First-principles data

DFT (r2SCAN) run on Y4C4I3Br, sheet (remark: doubtful: it includes the strain energy of another functional's geometry) finished: alloy formation energy referenced to the corresponding YCI and YCBr sheets = 1.046 meV atom⁻¹